{"compound": "AlCoMn2", "space_group": "F-43m", "method": "DFT-r2SCAN", "Mn 3d partial density of states at the Fermi level per eV per Mn atom": 0.29, "Co 3d partial density of states at the Fermi level per eV per Co atom": 0.18, "Al 3p partial density of states at the Fermi level per eV per Al atom": 0.052}
{"compound": "WTa", "space_group": "Cm", "method": "DFT-r2SCAN", "L* (CIELAB colour)": 78, "CIE a*": 1, "b* value": 2, "colour coordinate C* (CIELAB)": 2}
{"compound": "K2Te3", "space_group": "Pnma", "system": "(201) surface, ending in 2 Te over Te", "method": "r2SCAN+rVV10", "azimuthally averaged tensile surface stress [N/m]": 0.1}
{"compound": "MgPd6Au8", "space_group": "R-3", "method": "DFT-r2SCAN", "zz component of the Mg electric-field-gradient tensor in its principal axis system [×10²¹ V/m²]": 0.56, "(V_xx − V_yy)/V_zz at the Mg site": 0.00, "abs(C_Q) for Mg [MHz]": 2.68, "highest nuclear quadrupole resonance frequency of magnesium [MHz]": 0.804, "zz component of the Pd electric-field-gradient tensor in its principal axis system [×10²¹ V/m²]": 1.96, "(V_xx − V_yy)/V_zz at the Pd site": 0.49}
{"compound": "CrTl2CsCl6", "space_group": "P21/c", "method": "r2SCAN+U+rVV10", "nearest-neighbour Cr–Cl distance [Å]": 2.36, "nearest-neighbour Tl–Cl distance [Å]": 3.05, "nearest-neighbour Cs–Cl distance [Å]": 3.37}
{"compound": "C4H5DyN2O7S", "space_group": "P21/c", "method": "r2SCAN+rVV10", "remark": "4f levels left out", "ΔE_hull [meV atom⁻¹]": 92, "theoretical density [g/cm^3]": 3.18}
{"compound": "Sc3Al2N5", "space_group": "I-4m2", "system": "on the lattice of Sc3Ga2N5", "method": "DFT-r2SCAN", "calculated smallest direct gap [eV]": 2.502}
{"compound": "MnFePd6", "space_group": "P4/mmm", "method": "DFT-r2SCAN", "V/N [Å3/atom]": 14.6}
{"compound": "Ge(SO3)2", "space_group": "P21/c", "system": "Ga on Ge's site, in the growth that favours it most", "method": "r2SCAN with HSE06 band edges", "remark": "further charges may be stable", "formation energy with the Fermi level at midgap [eV]": 1.02}
{"compound": "Mo3NbTa2", "space_group": "P4/mmm", "method": "DFT-r2SCAN", "ρλ product along the least favorable axis [×10⁻¹⁶ Ω m²]": 9.21}
{"compound": "Ti3Fe9O16", "space_group": "P-1", "method": "r2SCAN+U", "hole effective mass along a direction 9° from [111] [m_0]": 8.6, "hole effective mass along a direction 13° from [11−1] [m_0]": 40, "hole effective mass m_h* at 23° from [100] [m_0]": 47}
{"compound": "C28H28O2P2", "space_group": "P-1", "method": "r2SCAN+rVV10 shifted to the HSE06 gap", "zero-frequency electronic refractive index": 1.78, "high-frequency relative permittivity": 3.17, "index of refraction at 589 nm": 1.82, "Δn (long-wavelength limit)": 0.175, "optical anisotropy Δn (589 nm)": 0.195, "Abbe number V_d": 26}
{"compound": "Al3AuNb3", "space_group": "Cmcm", "method": "DFT-r2SCAN", "net magnetization [μB per atom]": 0.00}
{"compound": "C10H13BrO4S", "space_group": "P-1", "method": "r2SCAN+rVV10", "ΔE_hull [meV atom⁻¹]": 228, "cohesion energy [eV/atom]": 4.55, "theoretical density [g/cm^3]": 1.84}
{"compound": "PdCuAs", "space_group": "F-43m", "method": "SOGGA", "bulk modulus K [GPa]": 141}
{"compound": "Ba2GdInSe5", "space_group": "Cmc21", "method": "RPBE", "heat of formation [eV/atom]": -1.60}
{"compound": "TaWReS6", "system": "As substituting for S (next to 1 Re and 2 W) in a sheet, 1 in 30", "method": "DFT-HSE06", "substitution energy E_sub [eV]": 2.07}
{"compound": "CuB(S0.1095Se0.8905)2", "space_group": "I-42d", "system": "disordered solid solution", "method": "DFT-r2SCAN", "heat of formation [eV/atom]": -0.21}
{"compound": "Zn2Mg7", "space_group": "P-3m1", "method": "DFT-r2SCAN", "real part of the relative permittivity at 633 nm": -33, "imaginary part of the dielectric function at 633 nm": 15}
{"compound": "SrTeSe2", "space_group": "Pm", "system": "mobile electrons", "method": "HSE06 with spin–orbit coupling", "Seebeck coefficient at 600 K and a carrier concentration of 1e+18 cm⁻³ [μV K⁻¹]": -462, "Seebeck coefficient at 600 K and a carrier concentration of 1e+19 cm⁻³ [μV K⁻¹]": -275, "Seebeck coefficient at 600 K and a carrier concentration of 1e+20 cm⁻³ [μV K⁻¹]": -134, "Seebeck coefficient at 600 K and a carrier concentration of 1e+21 cm⁻³ [μV K⁻¹]": -60}
{"compound": "YNi3P2", "space_group": "C2/m", "method": "DFT-r2SCAN", "V/N [Å3/atom]": 13.3}
{"compound": "RhMnYGe2", "space_group": "I-4m2", "method": "DFT-r2SCAN", "Y 4d PDOS per atom integrated over occupied states": 2.1, "band center ε_4d − E_F of occupied Y states [eV]": -2.69, "Mn 3d PDOS per atom integrated over occupied states": 5.6, "band center ε_3d − E_F of occupied Mn states [eV]": -3.06, "Rh 4d PDOS per atom integrated over occupied states": 8.4, "band center ε_4d − E_F of occupied Rh states [eV]": -2.87}
{"compound": "TiBa2S4", "space_group": "Pnma", "method": "r2SCAN+rVV10", "G [GPa]": 16.6, "Young's modulus [GPa]": 43.6, "Poisson ratio (ν)": 0.31, "theoretical density [g/cm^3]": 3.92, "bulk modulus (K) [GPa]": 36.8, "A^U": 1.3}
{"compound": "YCuAu2", "space_group": "Pmmn", "method": "r2SCAN+rVV10", "net magnetization [μB per atom]": 0.00}